At the PBEsol+DMFT level, Rh4Sn7Pb (space group P-43m, no. 215) shows a Sommerfeld constant of 9.90 mJ/(mol K²).

At the r2SCAN+rVV10 level, La5P4S (space group I4/mmm, no. 139) shows a distance to the convex hull of 14 meV/atom, a cohesive energy of the solid of 5.82 eV/atom, a density of states at the Fermi level of 0.21 per eV per atom, a bare electronic specific heat coefficient γ of 4.9 mJ/(mol K²) and a mass density of 5.20 g/cm3.

At the r2SCAN+U level, Fe3F8·2H2O (space group P-1, no. 2) shows a phonon contribution to the entropy (T = 50 K) of 24 J/(mol K), a phonon contribution to the entropy (T = 100 K) of 90 J/(mol K), a phonon contribution to the entropy (T = 200 K) of 226 J/(mol K), a phonon contribution to the entropy (T = 298 K) of 338 J/(mol K), a phonon contribution to the entropy (T = 600 K) of 571 J/(mol K) and a phonon contribution to the entropy (T = 1000 K) of 762 J/(mol K).

According to PBEsol+DMFT, TiFeNiAl (space group F-43m, no. 216) (+4.5% biaxial strain in the (001) plane, other dimensions held) has a Sommerfeld constant of 14.328 mJ/(mol K²).

At the r2SCAN+DMFT at 600 K with a fixed double counting level, V2GeC (space group P63/mmc) shows a magnetic-ion character at the poorer band edge in DMFT, set to 0 if gapless or if a wide band determines the gap of 0.00 % and an electronic heat capacity coefficient by DMFT of 7.28 mJ/(mol K²). In the lab, it shows a Sommerfeld coefficient of 19 mJ/(mol K²) (MAX phase, low-temperature heat capacity).

At the r2SCAN level, Sr2Ag5In5 (space group Pmmm) shows a distance to the convex hull of 26 meV/atom, a cohesive energy of the solid of 2.80 eV/atom, a density of states at the Fermi level of 0.39 per eV per atom, a bare electronic specific heat coefficient γ of 11.0 mJ/(mol K²) and a mass density of 7.47 g/cm3.

According to r2SCAN, Y3Zn2Ga (space group P-3m1, no. 164) has a distance to the convex hull of 21 meV/atom, a cohesive energy of the solid of 3.52 eV/atom, a density of states at the Fermi level of 0.79 per eV per atom, a bare electronic specific heat coefficient γ of 11.22 mJ/(mol K²) and a mass density of 5.69 g/cm3.

According to r2SCAN, FePt12In3 (space group P4/mmm, no. 123) has a distance to the convex hull of 0.0 meV/atom, a cohesive energy of the solid of 5.40 eV/atom, a density of states at the Fermi level of 0.73 per eV per atom, a bare electronic specific heat coefficient γ of 27.4 mJ/(mol K²), a mass density of 18 g/cm3 and a DFT+SOC formation energy of -0.369 eV/atom.

According to r2SCAN, WSi (space group P213, no. 198) has a coefficient of linear expansion at 300 K averaged over the three principal axes of 6.532 ppm/K, a macroscopic Grüneisen parameter at 300 K of 1.881, a molar heat capacity at constant pressure and 300 K of 45.44 J/(mol K) and a 298.15 K entropy of 56.16 J/(mol K).

At the r2SCAN level, CrCoNi6 (space group Amm2, no. 38) shows a distance to the convex hull of 51 meV/atom, a cohesive energy of the solid of 4.47 eV/atom, a density of states at the Fermi level of 1.00 per eV per atom, a bare electronic specific heat coefficient γ of 18.88 mJ/(mol K²) and a mass density of 8.91 g/cm3.

According to PBEsol+DMFT, Co5PtNi2 (space group I4/mmm, no. 139) has a Sommerfeld constant of 134.80 mJ/(mol K²).

At the a learned potential, harmonic, on a structure that the potential relaxed and DFT didn't level, CaSb2O6 (space group P-31m, no. 162) shows an upper-to-lower edge frequency ratio of the lowest phonon band gap (machine-learning potential, 1 if no gap) of 1.22, a zero-point energy from a machine-learned potential of 75.2 meV/atom and a MLIP vibrational entropy S_vib at 298 K of 153.0 J/(mol K).

At the r2SCAN level, Co4SnS8 (space group F-43m, no. 216) shows a phonon contribution to the entropy (T = 50 K) of 17 J/(mol K), a phonon contribution to the entropy (T = 100 K) of 69 J/(mol K), a phonon contribution to the entropy (T = 200 K) of 196 J/(mol K), a phonon contribution to the entropy (T = 298 K) of 302 J/(mol K), a phonon contribution to the entropy (T = 600 K) of 511 J/(mol K) and a phonon contribution to the entropy (T = 1000 K) of 672 J/(mol K).

According to r2SCAN, ordered Sr0.5Ca0.5O (space group R-3m, no. 166) has a phonon contribution to the entropy (T = 50 K) of 2.2 J/(mol K), a phonon contribution to the entropy (T = 100 K) of 10.8 J/(mol K), a phonon contribution to the entropy (T = 200 K) of 31.2 J/(mol K), a phonon contribution to the entropy (T = 298 K) of 47.4 J/(mol K), a phonon contribution to the entropy (T = 600 K) of 79.8 J/(mol K) and a phonon contribution to the entropy (T = 1000 K) of 104.8 J/(mol K).

According to r2SCAN, Ca4Mg3Cu (space group P4/mmm, no. 123) has a distance to the convex hull of 66 meV/atom, a cohesive energy of the solid of 2.21 eV/atom, a density of states at the Fermi level of 0.78 per eV per atom, a bare electronic specific heat coefficient γ of 14.80 mJ/(mol K²) and a mass density of 2.14 g/cm3.

According to r2SCAN, YCu4In (space group F-43m) has a softest optical mode frequency at q = 0 (negative if unstable) of 112.4 cm⁻¹, a coefficient of linear expansion at 300 K averaged over the three principal axes of 14.42 ppm/K, a macroscopic Grüneisen parameter at 300 K of 1.937, a molar heat capacity at constant pressure and 300 K of 146.88 J/(mol K) and a 298.15 K entropy of 214.86 J/(mol K).

At the r2SCAN+rVV10 level, Ca11MgSb9 (space group Iba2, no. 45) shows a distance to the convex hull of 0.0 meV/atom, a cohesive energy of the solid of 3.62 eV/atom, a density of states at the Fermi level of 0.21 per eV per atom, a bare electronic specific heat coefficient γ of 10.3 mJ/(mol K²), a mass density of 4.21 g/cm3 and a DFT+SOC formation energy of -1.174 eV/atom.

According to PBEsol+DMFT, Co2P (space group I4/mmm, no. 139) has a Sommerfeld constant of 4.713 mJ/(mol K²).

According to r2SCAN, SnGe2O6 (space group C2/c, no. 15) has a Cv (T = 50 K) of 26.1 J/(mol K), a Cv (T = 100 K) of 68.4 J/(mol K), a Cv (T = 200 K) of 126.9 J/(mol K), a Cv (T = 298 K) of 160.2 J/(mol K), a Cv (T = 600 K) of 201.6 J/(mol K) and a Cv (T = 1000 K) of 216.0 J/(mol K).

At the r2SCAN, harmonic level, Li2SnF6 (space group P-31m, no. 162) (element: Sn) shows a r2SCAN ratio of the top to the bottom of the first phonon gap (1 if gapless) of 1, a zero-point energy (ZPE) calculated with r2SCAN of 57.9 meV/atom, a phonon entropy at 298 K calculated with r2SCAN of 186.3 J/(mol K), a mean vibration frequency of tin atoms with the r²SCAN meta-GGA of 218 cm⁻¹, an average force constant of the Sn atoms from the r2SCAN meta-GGA of 559 N/m and a 1D u_rms(Sn) at 0 K (r2SCAN) of 0.0331 Å.

According to r2SCAN, Ti6CoRh (space group I4/mmm) has a distance to the convex hull of 51 meV/atom, a cohesive energy of the solid of 5.09 eV/atom, a density of states at the Fermi level of 1.00 per eV per atom, a bare electronic specific heat coefficient γ of 18.88 mJ/(mol K²) and a mass density of 6.00 g/cm3.

At the r2SCAN level, Ba(BrO3)2·H2O (space group C2/c, no. 15) shows a Cv (T = 50 K) of 67 J/(mol K), a Cv (T = 100 K) of 120 J/(mol K), a Cv (T = 200 K) of 179 J/(mol K), a Cv (T = 298 K) of 212 J/(mol K), a Cv (T = 600 K) of 256 J/(mol K) and a Cv (T = 1000 K) of 274 J/(mol K). Experimentally, Ba(BrO3)2·H2O (C2/c) has a heat capacity of 53.5 cal/(mol K) for Ba(BrO3)2(H2O) (298 K).

According to r2SCAN, TiMnRuAl (space group F-43m, no. 216) has a distance to the convex hull of 16 meV/atom, a cohesive energy of the solid of 5.03 eV/atom, a density of states at the Fermi level of 0.48 per eV per atom, a bare electronic specific heat coefficient γ of 4.52 mJ/(mol K²) and a mass density of 6.86 g/cm3.

According to PBEsol+DMFT, the PtNi4Cu4(100) surface (space group I4/mmm, no. 139) (7.6 Å film) has a Sommerfeld constant of 79.632 mJ/(mol K²).

According to r2SCAN, MoP2 (space group Cmc21) has a distance to the convex hull of 0.0 meV/atom, a cohesive energy of the solid of 4.69 eV/atom, a density of states at the Fermi level of 0.17 per eV per atom, a bare electronic specific heat coefficient γ of 1.20 mJ/(mol K²) and a mass density of 5.92 g/cm3.

At the r2SCAN level, Mn6Ga2N (space group P4/mmm, no. 123) shows a distance to the convex hull of 17 meV/atom, a cohesive energy of the solid of 3.60 eV/atom, a density of states at the Fermi level of 0.61 per eV per atom, a bare electronic specific heat coefficient γ of 12.87 mJ/(mol K²) and a mass density of 6.54 g/cm3.

At the r2SCAN level, Pd8Ge2S (space group C2/m, no. 12) shows a distance to the convex hull of 47 meV/atom, a cohesive energy of the solid of 4.32 eV/atom, a density of states at the Fermi level of 0.35 per eV per atom, a bare electronic specific heat coefficient γ of 9.0 mJ/(mol K²) and a mass density of 10.33 g/cm3.

At the r2SCAN level, Ti4Cr2C3P3 (space group C2/c) shows a distance to the convex hull of 65 meV/atom, a cohesive energy of the solid of 5.73 eV/atom, a density of states at the Fermi level of 0.42 per eV per atom, a bare electronic specific heat coefficient γ of 11.8 mJ/(mol K²) and a mass density of 4.91 g/cm3.

According to ab initio molecular dynamics (r2SCAN, at a learned potential's melting point), NdZnSn (space group P63/mmc, no. 194) has an AIMD enthalpy change on melting of 95.1 kJ/mol, a solid-to-liquid volumetric change at the melting point of 6.9 %, a V_solid at the calculated melting point Tm (ab initio MD) of 26.45 A^3/atom, a mass density of the liquid phase from first-principles molecular dynamics at the computed melting point of 6.43 g/cm3, a mean self-diffusion coefficient D of the liquid at the calculated melting temperature from ab initio molecular dynamics of 2.0 10⁻⁵ cm²/s and an AIMD density of states at the Fermi level of the liquid at the calculated melting point of 0.60 per eV and atom.

According to PET-MAD, harmonic, at constant volume, on a structure that the potential relaxed and DFT didn't, K3Pb5ThF17 (space group Pm, no. 6) (element: F) has a constant-volume heat capacity CV at 298 K (MLIP, harmonic approximation) of 601 J/(mol K).

At the r2SCAN level, BaPd2GeAs (space group I4/mmm, no. 139) shows a distance to the convex hull of 53 meV/atom, a cohesive energy of the solid of 4.18 eV/atom, a density of states at the Fermi level of 0.38 per eV per atom, a bare electronic specific heat coefficient γ of 4.45 mJ/(mol K²) and a mass density of 7.84 g/cm3.

According to r2SCAN+rVV10, Sr2Ag4SnBi3 (space group P-4m2, no. 115) has a distance to the convex hull of 58 meV/atom, a cohesive energy of the solid of 3.14 eV/atom, a density of states at the Fermi level of 0.28 per eV per atom, a bare electronic specific heat coefficient γ of 6.7 mJ/(mol K²), a mass density of 8.29 g/cm3 and a DFT+SOC formation energy of -0.357 eV/atom.